Simulation summary

compound; space group; system; method; remark; result
SrIrAs; P213; -; r2SCAN; -; atomic volume 23.3 Å³/atom
monoclinic SnK₂F₈; C2/m, No. 12; 119Sn Mössbauer spectrum; r2SCAN; -; "Sn Mössbauer isomer shift with respect to CaSnO₃ or SnO₂ -0.25 mm/s; electric quadrupole splitting at the tin nucleus -0.24 mm/s; tin electric field gradient (Vzz) 2.71 ×10²¹ V/m²; ηQ(Sn) 0.68"
tetragonal BeSiP₂; P-4m2, No. 115; -; r2SCAN; -; compression modulus 102 GPa
tetragonal Ga₃AgPt₄La₂; P-4m2, No. 115; -; r2SCAN; -; "unscreened plasma energy of the conduction electrons 3.95 eV; minimum Drude plasma frequency over polarization directions 3.59 eV; energy of the lowest-lying plasmon 12.47 eV; plasmonic quality factor −ε1/ε2 at 633 nm 0.34; solar absorptivity of the opaque material 41 %; luminous transmittance of a 10 nm thick film 37 %"
hexagonal ordered Hf₀.₅Zr₀.₅B₂; P6/mmm, No. 191; (10-10) in-plane biaxial strain of -3%; HISS; -; "density of states within about 0.2 eV of the Fermi energy 0.084 states/eV per atom; elastic strain energy 40.65 meV/atom; mean in-plane stress σ∥ (positive = tensile) -22.95 GPa"
(010) triclinic V₇TiO₁₂ surface; P1, No. 1; terminated by 2 O over 2 O, 2 V and Ti; r2SCAN; -; vacuum work function 5.09 eV
rhombohedral ordered Cd₀.₅Hg₀.₅Se₀.₂₅Te₀.₇₅; R3m, No. 160; -; PET-OMAD-S (machine-learned potential); -; compression modulus 42 GPa
cubic Ca₈N₄Se; F-43m, No. 216; -; PBEsol; -; Poisson's ratio (Voigt–Reuss–Hill average) 0.399
(001) orthorhombic Cu₃Ge surface; -; -; the study of adsorption in BEEF-vdW (on RPBE's structures); -; standard deviation of the sulfur adsorption energy over the BEEF-vdW ensemble 0.18 eV
hexagonal Pd₄LaCaGe₂; P-6m2, No. 187; -; r2SCAN; -; "reflectivity (450 nm) 34 %; reflectivity (550 nm) 36 %; reflectivity (633 nm) 50 %; reflectivity (650 nm) 54 %"
bcc Nb(100) on a rhombohedral CdCl₂(0001) substrate, fit 2; -; -; r²SCAN+rVV10; this method failed a lab check: work of separation; interfacial work of separation 1.28 J/m2
tetragonal Fe₄Mn₃; I4/mmm, No. 139; -; PET-OMat-S (machine-learned potential); -; lowest zone-center optical phonon frequency (negative if imaginary) 121.5 cm-1
Ca3La3Pd4; C2; -; r2SCAN; -; density of states within about 0.4 eV of the Fermi energy 0.726 states/eV per atom
Sc2VRe3; R-3m; -; r2SCAN; -; compression modulus 209 GPa
rhombohedral GaCdSbSe; R3m, No. 160; substitutional N on the Se site, growth conditions most conducive to defect formation; r²SCAN+rVV10 with HSE06 band edges; -; "formation energy (charge 0, Fermi level at VBM) 2.21 eV; formation energy (charge -1, Fermi level at VBM) 2.23 eV"
NdPd2Si2; I4/mmm; -; r2SCAN; -; compression modulus 136 GPa